Simulation summary

We ran r2SCAN+rVV10 on monoclinic Cl$_{4}$Np (space group C2/m, no. 12) and found that its Np-projected spin moment magnitude from a calculation with spin-orbit coupling is 2.67 μB and its net spin moment μ$_{S}$ from a spin-orbit calculation is 2.87 μB per formula unit. When ZnTeO4 (space group C2/c) (at 300 K) is calculated with r2SCAN, the phononic part of the thermal conductivity for heat flow along the crystallographic a axis is 6.8 W/(m·K), the κ$_{L}$,b is 4.4 W/(m·K) and the κ$_{ph}$ ∥ c is 8.4 W/(m·K). We ran r2SCAN+rVV10 and r2SCAN on GaScAg$_2$Se$_4$ (space group I-4, No. 82) and found that its elastic constant C$_{16}$ is -0.3 GPa. We ran r2SCAN+rVV10 on Pm-3m Ca3SnO(110) on Pnna BiNbO4(110) and found that its interface separation energy is 2.11 J/m2, its minimum distance across the interface d$_{min}$ is 2.07 Å and its interface dipole potential is -2.27 eV. We ran r2SCAN on orthorhombic Ag$_{2}$BaInPd (space group Imm2, no. 44) and found that its Drude plasma energy ħΩ_p is 4.84 eV, its rms band velocity at the Fermi level is 6.77 ×10⁵ m/s, its product of resistivity and mean free path is 15.0 ×10⁻¹⁶ Ω m², its min. plasma freq. is 4.05 eV, its maximum Drude plasma frequency is 5.36 eV and its best-axis ρλ is 12.6 ×10⁻¹⁶ Ω m². We ran r2SCAN on a neutral Co vacancy in Zr2CoZn (space group P4/mmm) (32-atom cell) and found that its mean radial shift ⟨Δr⟩ of the defect's first neighbours (negative if inward) is -0.041 Å and its maximum atomic displacement in the host lattice is 0.052 Å. We ran r2SCAN on tetragonal PtSe (space group P4$_{2}$/m, no. 84) and found that its band gap pressure coefficient is 8.2 meV/GPa, its theoretical bandgap volume deformation potential α$_{V}$ is -1.08 eV, its theoretical V(∂E$_{g}$^dir/∂V) is -1.42 eV and its B is 132 GPa. We ran optPBE-vdW on trigonal AsIn$_{4}$P$_{2}$Sb (space group P3m1, no. 156) and found that its volume per atom is 30.0 Å^3/atom. We ran r2SCAN on cubic GeLi$_{2}$Mg (space group Fm-3m, no. 225) and found that its net spin moment is 0.00 μ_B/atom. When La6Si2AsTe3 (space group C2/m) is calculated with r2SCAN+rVV10, the D(E$_{F}$) is 0.24 per eV per atom. We ran DD-RSH-CAM on rhombohedral AsBePRb$_{4}$ (space group R3m, no. 160) and found that its theoretical bandgap is 2.10 eV. When Nb (110) deposited on HfC (001) is calculated with r2SCAN+rVV10, the work of interfacial separation per unit area is 3.28 J/m2, the adhesion work (no more than twice the surface energy of the metal) is 3.28 J/m2, the wetting angle is 71.1 degrees and the separation between the metal and substrate slabs is 1.96 Å. When cubic F$_{6}$GeMnTl$_{2}$ (space group Fm-3m, no. 225) is calculated with r2SCAN+U, the spacing between the uppermost valence band and the next one of like spin is 0.43 eV. We ran r2SCAN on rhombohedral FeNi$_{3}$Zr$_{2}$ (space group R-3m, no. 166) (remark: metallic, and in good metals electrons carry most of the heat) and found that its B/G is 2.05, its longitudinal speed of sound is 5.69 km s⁻¹, its v$_{t}$ is 3.09 km s⁻¹, its average speed of sound is 3.45 km s⁻¹, its Debye temperature θ$_{D}$ is 424 K and its minimum lattice contribution to the thermal conductivity is 1.1 W/(m·K). We ran r2SCAN+rVV10 on V5Te8 (space group C2/m) and found that its E$_{p}$,mid/E$_{p}$,max of the three principal plasma energies is 0.97, its planar-surface α$_{s}$ is 58 %, its daylight transmittance at a film thickness of 10 nm is 30 %, its −ε′/ε″ (633 nm) is 0.00, its spectral reflectance at 633 nm is 40 % and its reflectance contrast between polarisations at 633 nm is 5 points. We ran r2SCAN + spin-orbit coupling on WO3 (space group Pbcm) and found that its Seebeck coefficient along b at zero doping and T = 900 K is -460 μV K⁻¹ and its intrinsic Seebeck coefficient along the c axis at 900 K is -711 μV K⁻¹.